We ran r²SCAN+rVV10 on P63/mmc Ta2AlC(0001) on F-43m BAs(110) (remark: this method failed a lab check: work of separation) and found that its work of separation is 3.32 J/m².
We ran r2SCAN meta-GGA on an isolated S solute atom in Nb4N5 (space group I4/m) (remark: it replaces N) and found that its heat of solution at saturation is 2.37 eV and its change of volume is 10.1 Å³ per solute atom.
We ran r2SCAN meta-GGA on SrGeN (space group P4/nmm) and found that its resistivity times mean free path along worst axis is 104 ×10⁻¹⁶ Ω m².
We ran r²SCAN with HSE06 band edges on RuTi in contact with a-HfO2 (remark: a learned potential made the glass; doubtful) and found that its hole barrier is 4.019 eV.
When PtCu3Zn (space group C2/m) is calculated with r2SCAN meta-GGA, the reflectance (450 nm) is 56 %, the reflectance (550 nm) is 60 %, the reflectance (633 nm) is 66 % and the reflectance (650 nm) is 67 %.
When Al0.6875Ga0.3125As/AlAs on In0.25Al0.75P(001) is calculated with HSE06 with spin–orbit coupling, the electron barrier from the first layer into the second is -0.173 eV, the hole barrier from the first layer into the second is 0.195 eV, the calculated first layer's gap is 1.822 eV and the calculated second layer's gap is 1.843 eV.
When Th6As2P3S (space group C2/m) is calculated with r²SCAN+rVV10, the permittivity at 633 nm (ε1) is -0.75 and the permittivity at 633 nm (ε2) is 3.9.
When free holes in Ba3Cu2Sc2O5S2 (space group I4/mmm) is calculated with HSE06 with spin–orbit coupling, the Seebeck coefficient at 300 K (doping 1e+18 per cm³) is 599 μV/K, the Seebeck coefficient at 300 K (doping 1e+19 per cm³) is 401 μV/K, the Seebeck coefficient at 300 K (doping 1e+20 per cm³) is 204 μV/K and the Seebeck coefficient at 300 K (doping 1e+21 per cm³) is 41 μV/K.
When hexagonal osmium monoboride is calculated with GGA-PBEsol, the resistivity times mean free path, ρλ (in the basal plane) is 8.464 10⁻¹⁶ Ω m² and the resistivity times mean free path, ρλ (along c) is 13.03 10⁻¹⁶ Ω m².
We ran r²SCAN+rVV10, without spin-orbit coupling, over all directions on Ga2GeTe (space group Pmc21) and found that its electron effective mass is 0.27 electron masses.
When a neutral vacancy on the Zn sublattice in ilmenite-type zinc metatitanate (Zn-rich limit) is calculated with r2SCAN meta-GGA, the formation energy is 6.3 eV.
When AgAuTeSe3 (space group P21/m) is calculated with r²SCAN+rVV10, the electrons per atom (filled shells, Ag 4d) is 9.8, the band centre from the Fermi level (filled shells, Ag 4d) is -4.06 eV, the electrons per atom (filled shells, Au 5d) is 9.4, the band centre from the Fermi level (filled shells, Au 5d) is -5.10 eV, the electrons per atom (filled shells, Te 5s) is 1.9 and the band centre from the Fermi level (filled shells, Te 5s) is -11.56 eV.
We ran HISS on AuAgBr6 (space group R-3) and found that its electron effective mass is 0.78 electron masses.
We ran r²SCAN+U+rVV10 on MgNi3F8 (space group R-3m) (evaluated at temperature T = 600 K) and found that its median free path (heat carriers) is 8.9 nm, its median speed (heat carriers) is 3.1 km/s and its median lifetime (heat carriers) is 2.7 ps.
When RuIrSn6 (space group I4122) is calculated with r2SCAN meta-GGA, the magnetic moment is 0.0 μB per atom.
We ran HSE06 hybrid DFT on Hg2Mo5O16 (space group P2/c) and found that its calculated least direct gap is 3.35 eV, its calculated band gap with spin-orbit coupling is 3.22 eV and its calculated least direct gap with spin-orbit coupling is 3.35 eV.